Simulation summary

[r2SCAN] rhombohedral Mn4CuZnGa2 (R-3m): shear modulus = 29 GPa, Young's modulus = 79 GPa
[r2SCAN shifted to the HSE06 gap] SnWO4 (Cmmm): refractive index at 589 nm (along a) = 2.23, refractive index at 589 nm (along b) = 2.45, refractive index at 589 nm (along c) = 3.35
[G0W0+BSE] BiF3 (Cmcm): binding energy of the lowest direct exciton = 0.715 eV, energy of the lowest bright exciton = 7.171 eV, refractive index at 589 nm with excitons = 1.892 [experiment: BiF3 (cubic, Fm-3m): refractive index 1.74 (at 589 nm)]
[derived from HSE06, and from the study of doping limits (r2SCAN, against HSE06's band edges)] tetragonal NaLiMg2Zn2Al2Te8 (P-4): span between the two doping limits = 0.79 eV
[r2SCAN] monoclinic La4Ir2S (C2/m): permittivity at 633 nm (ε1) = 3.7, permittivity at 633 nm (ε2) = 6.8
[HSE06+SOC] AuTe2Cl (Cmcm), electrons: Seebeck coefficient at 900 K (doping 1e+18 per cm³) = 2 μV/K, Seebeck coefficient at 900 K (doping 1e+19 per cm³) = -1 μV/K, Seebeck coefficient at 900 K (doping 1e+20 per cm³) = -27 μV/K, Seebeck coefficient at 900 K (doping 1e+21 per cm³) = -109 μV/K
[r2SCAN] tetragonal BaRh2SnP (I4mm): states at the Fermi level = 0.40 per eV per atom
[r2SCAN] ThCr2Si2-type BaZn2P2, at 300 K: frequency below which heat is carried (50%) = 53 cm-1, frequency below which heat is carried (90%) = 132 cm-1